Simulation summary

C₉H₁₀Cl₂N₂ (#2) | r2SCAN+rVV10 shifted to the HSE06 gap | threshold energy for direct absorption of 1 per micrometer: 3.25 eV | calculated energy difference ΔE (absorption onset minus band gap): 0.01 eV | threshold energy for direct absorption of 10 per micrometer: 3.61 eV | α at 589 nm (direct transitions only): 0.00 per μm | limiting efficiency of a 0.5-micrometre-thick solar cell based on the direct absorption spectrum: 2.5 %
ScNiAl₃ (#62) | r2SCAN | resistivity–mean free path product along the worst axis: 42.1 ×10⁻¹⁶ Ω m²
a-Al₀.₆Sc₀.₄O₁.₅ gate dielectric on 4H-SiC | r2SCAN with hybrid band edges (remark: a learned potential made the glass) | valence band offset (barrier for holes): 2.435 eV
K2CdZnAs2 (Ibam) | r2SCAN + SOC | SOC-corrected r2SCAN band gap: 0.63 eV